At the r²SCAN level, Ag2Ga2Bi [I4/mmm] shows an electron occupation of the 4d subshell per silver atom of 9.7, a band center ε_4d − E_F of occupied Ag states of -5.31 eV, an electron occupation of the 4s subshell per gallium atom of 1.3, a band center ε_4s − E_F of occupied Ga states of -6.07 eV, an electron occupation of the 4p subshell per gallium atom of 2.1 and a band center ε_4p − E_F of occupied Ga states of -3.83 eV.
According to r²SCAN, SrCuAtO6 [P312] has a splitting between the top valence band and the next same-spin band of 0.01 eV.
At the r²SCAN+rVV10 level, Ca4Te2SeS [#10] shows an E_hull of 40 meV atom⁻¹, an atomization energy per atom of 4.58 eV per atom, a mass per unit volume of 3.91 g cm⁻³ and a formation energy per atom including spin-orbit coupling of -2.124 eV per atom.
According to r²SCAN, AcSnF7 [P21] has a Sn–F nearest-neighbor distance of 1.96 angstrom and an Ac–F nearest-neighbor distance of 2.41 angstrom.
According to HSE06 + SOC, electron carriers in pyrochlore Pt2Y2O7 has a maximum power factor divided by relaxation time at room temperature of 7.9 ×10¹⁰ W/(m K² s), a maximum power factor divided by relaxation time at 600 K of 20 ×10¹⁰ W/(m K² s) and a maximum power factor divided by relaxation time at 900 K of 31 ×10¹⁰ W/(m K² s).
At the r²SCAN level, Ba3Hf2TiO9 [P-3m1] shows a 1D u_rms(Ba) at 298 K of 0.075 angstrom, a 1D u_rms(Hf) at 298 K of 0.053 angstrom, a 1D u_rms(Ti) at 298 K of 0.063 angstrom and a 1D u_rms(O) at 298 K of 0.082 angstrom.
At the r²SCAN level, CrCuNaS3 [#11] shows a calculated energy gap of 0.00 eV.
According to r²SCAN+rVV10, the Zn (0001)/Ti-terminated Ti2GaC (0001) interface has an interfacial work of separation of 3.61 J m⁻², a Young contact angle θ_Y of 0 ° and a metal–substrate distance of 2.25 angstrom.
At the r²SCAN+rVV10 level, C13H20ClN3O2 [#2] shows a formation enthalpy of -0.26 eV per atom.
At the r²SCAN level, a (1 0 1)-oriented surface of VNaN2 [#122] shows a surface ionization potential of 3.81 eV.
According to PBEsol+DMFT, Pd2LaAs2 [#69] has a largest persistent d-electron local moment in the paramagnet of 0.000 μB, a largest instantaneous d-shell magnetic moment of 0.731 μB and a quasiparticle mass renormalization of 1.016.
At the GGA-PBEsol level, AlCo3 [#225] shows a lowest Γ-point phonon frequency excluding acoustic modes (imaginary reported as negative) of 242.2 cm⁻¹.
At the r²SCAN level, GeSi3C3Sn [#8] (+1% biaxial strain in the (010) plane) shows a lattice parameter a of 6.856 angstrom, a b-axis lattice constant of 6.844 angstrom, a unit-cell parameter c of 5.825 angstrom, a mass per unit volume of 4.597 g cm⁻³, an average nearest-neighbor distance of 2.007 angstrom and a shortest Ge–neighbor distance in the first coordination shell of 2.266 angstrom.
According to r²SCAN, AlZn2Mn [#123] has a μ_Mn of 3.29 μB, a μ_Zn of -0.07 μB and a μ_Al of -0.11 μB.
At the r²SCAN level, weberite-type TaGd3O7 [#20] shows a largest sphere-integrated spin magnetic moment of 6.87 μB, an average spin splitting within 1 eV below the valence band maximum of 0.011 eV, an average spin splitting within 1 eV above the conduction band minimum of 0.007 eV and an energy of the most stable non-altermagnetic spin configuration with respect to the most stable altermagnetic one of 0.1 meV per magnetic atom.
According to r²SCAN+rVV10, Pm-3n Mo3Si(100) on I4/mmm Ca4Bi2O(001) (remark: this method failed a lab check: work of separation) has an interfacial work of separation of 1.84 J m⁻².